r2SCAN+U run on trigonal NiGeTeO6 in P-31c finished: K_0 = 160 GPa
DFT-r2SCAN run on Ba2ZnN2 in I4/mmm finished: convex hull distance ΔE_hull = 0.0 meV atom⁻¹, crystal binding energy relative to isolated atoms = 3.64 eV atom⁻¹, theoretical density = 5.43 g cm⁻³
DFT-r2SCAN run on monoclinic La2GaSi2 in C2/m finished: single-crystal elastic constant C44 = 70.2 GPa, single-crystal elastic constant C55 = 36.3 GPa, single-crystal elastic constant C66 = 43.0 GPa, single-crystal elastic constant C15 = -11.7 GPa, single-crystal elastic constant C25 = 6.2 GPa, single-crystal elastic constant C35 = -8.8 GPa
DFT-r2SCAN run on rhombohedral La6Rh2PtN in R3 finished: σ_abs/V for a small spherical nanoparticle in water at λ = 400–700 nm = 17 μm²/μm³, σ_abs/V for a small spherical nanoparticle in water at λ = 700–1350 nm = 6.8 μm²/μm³
r2SCAN+U and HSE06 run on monoclinic RbV5S8 in Cm (remark: signs depend on the cell's orientation) finished: d21 = -0.5 pC/N, d22 = -1.0 pC/N, d23 = 0.6 pC/N, d24 = -1.3 pC/N, d25 = 0.2 pC/N, d26 = 2.7 pC/N
DFT-r2SCAN run on tetragonal Ca2NiPt4Ga3 in P-4m2 finished: mean atomic volume = 18.0 A^3/atom
r2SCAN+U run on trigonal FeSnSbO6 in P-31c finished: shortest Sb–O bond length = 1.99 Å, shortest Sn–O bond length = 2.06 Å, shortest Fe–O bond length = 2.08 Å
DFT-r2SCAN run on hexagonal Sc7P3 in P63mc finished: elastic shear modulus = 48.5 GPa, E = 122 GPa, negative ratio of transverse to axial strain = 0.26, theoretical density = 3.42 g cm⁻³, hydrostatic bulk modulus = 83.5 GPa, universal elastic anisotropy (A_U) = 0.20
DFT-PBEsol run on monoclinic La4Cr4SeS in C2/m (remark: not the ground state; doubtful) finished: mean atomic volume = 22.4 A^3/atom
DD-RSH-CAM run on orthorhombic Sb2Se3, point defect Si(Sb), Wyck. 4c, x/a = 0.36, y/b = 0.25, z/c = 0.96 finished: (+/−) CTL above the VBM = 1.07 eV, (+/−) CTL below the CBM = 0.31 eV
SG4 run on MgAs2 in I4122 finished: c33 = 86.75 GPa, c44 = 20.52 GPa, ν_H = 0.349
r2SCAN+rVV10 with HSE06 band edges run on SrZn2Sb2 in P-3m1, Li on Sr's site, in the growth that favours it most finished: formation energy at the VBM for charge state 0 = 0.36 eV, formation energy at the VBM for charge state -1 = 0.38 eV
HSE06 + spin-orbit coupling run on tetragonal Pt5PbSi in P4/mmm, mobile holes (h⁺) finished: max. power factor/τ (T = 300 K) = 0.17 ×10¹⁰ W/(m K² s), max. power factor/τ (T = 600 K) = 0.46 ×10¹⁰ W/(m K² s), max. power factor/τ (T = 900 K) = 1.2 ×10¹⁰ W/(m K² s)
revTPSS run on cubic ScPdAuGa in F-43m finished: theoretical density = 10.54 g cm⁻³, DOS at E_F = 0.47 per eV per atom
DFT-r2SCAN run on BaNpO4(OH)·H2O in P-1 finished: vibrational frequency with the highest IR intensity = 3549 cm⁻¹, intensity of the strongest infrared line = 1155 km/mol, combined IR intensity of all vibrational modes = 8106 km/mol, highest polar LO phonon frequency = 3624 cm⁻¹
DFT-r2SCAN run on TaCo in R-3m finished: mean atomic volume = 14.0 A^3/atom